Within r2SCAN, SbP2O7 (P21/c) is found to have an average Bader charge of Sb of 2.67 e, an average Bader charge of P of 3.88 e and an average Bader charge of O of -1.49 e.

CoPd5 (Cmmm, orthorhombic) was studied in r²SCAN-L (remark: doubtful: the cells may be in different spin or electronic states, so their differences needn't come from the stated change), where its magnetization M equals 0.60 μB per atom.

Within r2SCAN, Zr3TiAl8 (R3m, rhombohedral) is found to have an unscreened Drude plasma frequency ħω_p of 1.85 eV, a lowest plasmon energy of 16.48 eV, a fraction of incident sunlight absorbed by an opaque specimen of 42 %, a VLT (10 nm film) of 17 %, a width of the hyperbolic region of 0.00 eV and an average interband dielectric loss factor ε″ over the 800–2500 nm band of 39.

Co3Pt (Pmm2, orthorhombic) was studied in r2SCAN, where its G-modulus equals 99 GPa and its Young's modulus (Y) equals 260 GPa.

Nb14WAl (P4/mmm) was studied in r2SCAN, where its Nb 4d projected DOS at the Fermi level (states/eV per Nb atom) equals 1.01, its W 5d projected DOS at the Fermi level (states/eV per W atom) equals 0.70 and its Al 3p projected DOS at the Fermi level (states/eV per Al atom) equals 0.32.

Ba2NiGa7 (P-4m2, tetragonal) was studied in r2SCAN, where its imaginary part of the dielectric constant due to interband transitions at 3 eV equals 15 and its imaginary part of the dielectric constant due to interband transitions at 5 eV equals 6.7.

Within r2SCAN, LaO3 (Cmcm, orthorhombic) is found to have a cell volume per atom of 13.4 Å3/atom.

A W_In-Hf_In pair in bixbyite In2O3 was studied in PBE0 (remark: Hf_In–W_In(+4) may not be converged), where its (+3/+4) thermodynamic transition level above the valence band edge equals 2.56 eV.

Within r²SCAN + spin-orbit coupling, electron carriers in chalcopyrite CuInS2 (remark: The undoped crystal's own electrons and holes change the coefficient by 10 μV/K or more up to 10¹⁸ per cm³ at 600 K and up to 10¹⁹ at 900 K, and the second set's often at heavier doping and lower temperature too. Those values hang on the gap, and on giving electrons and holes the same relaxation time. r2SCAN usually makes a gap too narrow. HSE06 gives these bands a gap of 1.19 eV) is found to have a maximum PF/τ at 300 K of 1.1 ×10¹⁰ W/(m K² s), a maximum PF/τ at 600 K of 3.0 ×10¹⁰ W/(m K² s) and a maximum PF/τ at 900 K of 5.8 ×10¹⁰ W/(m K² s).

Within r2SCAN, Sn3Ge4C (P3m1, trigonal) (at 3 gigapascals) is found to have a lowest ω_opt(Γ) (< 0 if imaginary) of 27.54 cm^-1.

Within r2SCAN, K2RaAm2O7 (I4/mmm, tetragonal) is found to have a splitting between the top valence band and the next same-spin band of 0.00 eV.

Mg2RhIr (Fm-3m, cubic) was studied in r2SCAN, where its unscreened Drude plasma frequency ħω_p equals 7.79 eV, its lowest plasmon energy equals 15.55 eV, its −ε′/ε″ (633 nm) equals 0.90, its fraction of incident sunlight absorbed by an opaque specimen equals 27 %, its VLT (10 nm film) equals 41 % and its average interband dielectric loss factor ε″ over the 800–2500 nm band equals 11.